Computed values

formula	symmetry	system	functional	remark	result
amorphous B58Na18Si18Zn6 oxide	-	-	r2SCAN+rVV10	a learned potential made the glass	longitudinal speed of sound 4.53 km/s; shear-wave velocity V$_S$ 2.55 km/s
amorphous Se$_{0.64}$Si$_{0.31}$Te$_{0.05}$	-	-	r2SCAN with HSE06's shift	a learned potential made the glass	RI at 1550 nm 2.137
amorphous Ge$_{0.46}$Se$_{0.37}$Si$_{0.17}$	-	-	r2SCAN+rVV10	a learned potential made the glass	mass density (ρ) 4.42 g/cm3
FeAmTeO6	P-31c	-	r2SCAN+U	-	effective density of states in the valence band at 300 K 6.9e+20 cm⁻³; separation of the two highest valence bands in the VBM spin channel 0.00 eV; separation of the valence-band edges of the two spin channels 1.37 eV
Bi2O(SO4)2	P-1	-	r2SCAN	-	elastic stiffness C44 21.6 GPa; elastic stiffness C55 22.2 GPa; elastic stiffness C66 19.3 GPa; elastic stiffness C14 -3.5 GPa; elastic stiffness C15 0.1 GPa; elastic stiffness C16 -5.6 GPa
Y$_2$O$_2$(O$_2$)	C2/m	-	r2SCAN	-	shortest O–O bond length 1.48 Å; nearest-neighbour Y–O distance 2.24 Å
Ba$_2$CoGa	R3m	-0.5% strain applied along the [11-20] axis	PBEsol	-	N(E) within ~0.2 eV of E$_F$ 1.167 states/eV per atom; strain energy E$_s$ 0.014 meV per atom; axial stress under uniaxial loading (tensile positive) -0.024 GPa
lead zirconate titanate 50/50	P4mm	Al on the Zr site (Al$_{Zr}$), defect formation energy minimized over growth conditions	r2SCAN with HSE06 band edges	-	defect formation energy at the valence band maximum (q = +1) 1.60 eV; defect formation energy at the valence band maximum (q = 0) 1.71 eV; defect formation energy at the valence band maximum (q = -1) 2.02 eV
Ca$_3$Ni$_7$Ga$_2$	R-3m	-	r2SCAN	-	principal EFG component V$_{zz}$ at the Ga site -8.51 ×10²¹ V/m²; Ga-site field-gradient asymmetry parameter 0.00; Ga quadrupolar coupling constant C$_Q$ (absolute value) 35.2 MHz; highest ν$_{NQR}$(Ga) 17.6 MHz
La$_4$CoGe$_2$	P2$_1$/m	-	r2SCAN	-	number of electrons in occupied 4s states per Ge atom 1.4; occupied Ge 4s band center relative to the Fermi level -7.86 eV; number of electrons in occupied 4p states per Ge atom 3.0; occupied Ge 4p band center relative to the Fermi level -1.67 eV
Bi4Fe8O19	P2/m	-	r2SCAN+U	-	maximum local moment m$_{max}$ 3.92 μ_B; volume magnetization μ$_{0M}$ 0.00 T; magnetic energy difference ΔE = E$_{other}$ − E$_{FM}$ (lowest-energy other order) -166 meV per magnetic atom
Pb$_6$Se$_5$	C2/m	-	r2SCAN+rVV10	-	CIE L* 75; a* 0.00; b* (CIELAB color) -6; C* 6